Computed values

| compound | symmetry | method | result |
|---|---|---|---|
| Ga6Ag5Mg | No. 12 | DFT (r2SCAN) | energy above hull 73 meV/atom; cohesive energy 2.73 eV/atom; states at Fermi level 0.29 per eV per atom; unenhanced Sommerfeld coefficient 8.2 mJ/(mol K²); density 7.80 g/cm³ |
| AgNiLa2 | No. 11 | DFT (r2SCAN) | energy above hull 4 meV/atom; cohesive energy 4.11 eV/atom; states at Fermi level 0.85 per eV per atom; unenhanced Sommerfeld coefficient 7.96 mJ/(mol K²); density 7.12 g/cm³ |
| Sc2NiS | Cmcm | DFT (r2SCAN) | energy above hull 24 meV/atom; cohesive energy 5.19 eV/atom; states at Fermi level 0.79 per eV per atom; unenhanced Sommerfeld coefficient 7.40 mJ/(mol K²); density 4.37 g/cm³ |
| InAg | No. 187 | DFT (r2SCAN) | energy above hull 71 meV/atom; cohesive energy 2.62 eV/atom; states at Fermi level 0.27 per eV per atom; unenhanced Sommerfeld coefficient 1.28 mJ/(mol K²); density 8.99 g/cm³ |
| Y8AsP3S4 | No. 166 | DFT (r2SCAN) | energy above hull 4 meV/atom; cohesive energy 5.74 eV/atom; states at Fermi level 0.32 per eV per atom; unenhanced Sommerfeld coefficient 12.0 mJ/(mol K²); density 4.69 g/cm³ |
| Sc8Si3AsTe4 | No. 166 | DFT (r2SCAN) | energy above hull 25 meV/atom; cohesive energy 4.84 eV/atom; states at Fermi level 0.21 per eV per atom; unenhanced Sommerfeld coefficient 8.0 mJ/(mol K²); density 4.63 g/cm³; formation energy with spin-orbit coupling -1.196 eV/atom |
| SnInRu2 | No. 123 | DFT (r2SCAN) | energy above hull 63 meV/atom; cohesive energy 4.64 eV/atom; states at Fermi level 0.31 per eV per atom; unenhanced Sommerfeld coefficient 2.96 mJ/(mol K²); density 11.05 g/cm³; formation energy with spin-orbit coupling -0.079 eV/atom |
| Ba2Ag2Ga3 | C2/m | DFT (r2SCAN) | energy above hull 123 meV/atom; cohesive energy 2.93 eV/atom; states at Fermi level 0.52 per eV per atom; unenhanced Sommerfeld coefficient 8.54 mJ/(mol K²); density 6.43 g/cm³ |
| ScZrNiRu | Pmmm | DFT (r2SCAN) | energy above hull 53 meV/atom; cohesive energy 5.71 eV/atom; states at Fermi level 0.65 per eV per atom; unenhanced Sommerfeld coefficient 6.12 mJ/(mol K²); density 7.47 g/cm³ |
| Zn2Au3Mn | No. 123 | DFT (r2SCAN) | energy above hull 10 meV/atom; cohesive energy 3.00 eV/atom; states at Fermi level 0.29 per eV per atom; unenhanced Sommerfeld coefficient 4.08 mJ/(mol K²); density 13.49 g/cm³; formation energy with spin-orbit coupling -0.268 eV/atom |
| GaZn2Ni3 | No. 123 | DFT (r2SCAN) | energy above hull 14 meV/atom; cohesive energy 3.59 eV/atom; states at Fermi level 0.44 per eV per atom; unenhanced Sommerfeld coefficient 6.24 mJ/(mol K²); density 8.91 g/cm³ |
| In6HfSc5 | No. 71 | DFT (r2SCAN) | energy above hull 11 meV/atom; cohesive energy 3.90 eV/atom; states at Fermi level 0.52 per eV per atom; unenhanced Sommerfeld coefficient 14.8 mJ/(mol K²); density 6.84 g/cm³; formation energy with spin-orbit coupling -0.500 eV/atom |